formula & space group & theory & volume of the conventional unit cell (36 atoms) [Å³] & volume per atom [Å³] \\
\hline
KMoO3(IO3) & P21/c & r2SCAN meta-GGA & 563.0 & 15.64 \\